First-principles data

Within DFT (r2SCAN), SrCu2InS4 (space group I-42m) is found to have an unscreened intraband plasma energy of 2.21 eV, a smallest principal value of unscreened ħω_p of 1.17 eV, a lowest plasmon frequency of 1.01 eV, a width of the transparent region above the plasmon frequency of 0.46 eV, a solar energy absorption of an opaque layer of 76 % and a T_lum (film thickness 10 nm) of 67 %.

Within DFT (r2SCAN), PdRh2Zr3 (space group P4/mmm) is found to have a zirconium 4d density of states at the Fermi energy per eV per zirconium atom of 1.01, a rhodium 4d density of states at the Fermi energy per eV per rhodium atom of 0.66 and a palladium 4d density of states at the Fermi energy per eV per palladium atom of 0.33.

Within hybrid DFT (HSE06), Ag2Cl8IrPb (space group P2/m) is found to have a computed band gap of 0.00 eV.

LaO14P5 (space group P21/c) was studied in DFT (r2SCAN), where its ΔE_f equals -2.54 eV/atom.

AlCaLiSi2 (space group I-4m2) was studied in DFT (r2SCAN), where its ε″ (interband, 3 eV) equals 17 and its ε″ (interband, 5 eV) equals 8.0.

perovskite MgGeO3 (space group Pnma) was studied in DD-RSH-CAM with spin-orbit coupling, where its computed energy by which the lowest direct gap exceeds the band gap with the DD-RSH-CAM functional equals 0.00 eV.

Cu6La4MgS10 (space group P-1) was studied in hybrid DFT (HSE06), where its computed minimum direct band gap equals 2.75 eV and its computed E_gap with SO coupling equals 2.51 eV.

Within DFT-PBEsol, CMn2 (space group I4/mcm) is found to have a D_calc of 8.141 g/cc, an average distance from each atom to its closest neighbor of 2.068 angstrom, a cell parameter a of 4.727 angstrom, a lattice parameter c of 4.451 angstrom and an average distance from C to its 10 nearest neighbors of 2.100 angstrom.

Cd2Nb2O7 (space group C2/m) was studied in MACE-MPA-0 (machine-learned potential) (remark: without LO-TO splitting), where its highest Γ-point phonon frequency equals 737 cm^-1.

MnHfH6 (space group R-3m) was studied in PBEsol+DMFT, where its largest lasting magnetic moment of any d shell in the paramagnetic regime equals 1.088 μB, its largest instantaneous d-shell magnetic moment equals 1.985 μB and its quasiparticle mass enhancement 1/Z equals 2.489.

Br4CsHgLi (space group P21/m) was studied in r²SCAN+rVV10, where its conduction-band effective mass along b equals 0.43 mₑ, its conduction-band effective mass at 2° from [101] equals 0.65 mₑ and its electron effective mass along a direction 22° from [100] equals 0.88 mₑ.

A neutral Bi_i center in BaBiFeLaO6 (space group Cm) (30-atom supercell, referenced to the pure elements) was studied in DFT-PBEsol, where its energy of formation equals 5.18 eV.

CuLa2Ni (space group Amm2) (at the lattice parameters of La2PdCu) was studied in hybrid DFT (HSE06), where its lowest Γ-point phonon frequency excluding acoustic modes (imaginary reported as negative) equals 48.97 cm^-1.

Within r²SCAN+rVV10, Bi2La4SeSn (space group P2/m) is found to have an average Bader charge of La of 1.55 e, an average Bader charge of Sn of -1.71 e, an average Bader charge of Bi of -1.53 e and an average Bader charge of Se of -1.41 e.

Within PET-OMat-S (machine-learned potential), AlCo4GaGeIn (space group Pmm2) is found to have an atomic volume of 12.9 Å³/atom.

Within DFT (r2SCAN), chalcopyrite CuInTe2 is found to have a lowest Γ-point phonon frequency excluding acoustic modes (imaginary reported as negative) of 51.29 cm^-1.